Computed values

vdW-DF-cx predicts that BiClF₂ in Cm has a unit cell volume of 165.0 Å³ and a number of formula units Z of 2. r2SCAN gives BaFeCuH6 in F-43m a unit cell volume of 405.4 Å³ and a number of atoms in the cell of 36. r2SCAN predicts that GaIr₂Ta in P4/mmm has a unit cell volume (4 atoms) of 59.17 Å³. r2SCAN predicts that GaIr₂Tb₂ in C2/c has a unit cell volume of 405.4 Å³, a number of atoms in the cell of 20 and a volume per atom of 20.27 Å³. r2SCAN+rVV10 predicts that SnGeSe₂ in Pmc2₁ has a unit cell volume of 202.4 Å³, a number of formula units Z of 2 and a volume per atom of 25.30 Å³. r2SCAN gives Bi₂ZnSr in I4/mmm a unit cell volume (16 atoms) of 480.0 Å³. r2SCAN gives LiBe2AlS4 in Pna21 a unit cell volume (32 atoms) of 537.9 Å³. r2SCAN predicts that Y8ZnAl2 in C2/m has a unit cell volume (Z = 2) of 616.0 Å³. PET-OMat-S (machine-learned potential) gives Rh₂MoSi in P4/mmm a unit cell volume of 55.16 Å³ and a number of formula units Z of 1. r2SCAN gives ScMgNi in P-62m a unit cell volume (Z = 3) of 157.6 Å³. PET-OMAD-S+D3(BJ) (machine-learned potential) gives Rb2NaIrBr6 in P-3m1 a unit cell volume of 293.5 Å³ and a number of formula units Z of 1. PBEsol predicts that CrB-type NbB in Cmcm has a unit cell volume of 89.76 Å³ and a number of formula units Z of 4. PBE gives Zn2HfSnO6 in R3 a unit cell volume (hexagonal axes) of 356.8 Å³ and a number of formula units Z of 3. WC predicts that PtIn2 in Fm-3m has a unit cell volume (12 atoms) of 260.8 Å³. HSE06 gives PbGaV₄ in P4/mmm a unit cell volume of 89.62 Å³ and a number of formula units Z of 1. r2SCAN predicts that Au₄Hf in Pnma has a unit cell volume of 356.8 Å³ and a number of atoms in the cell of 20.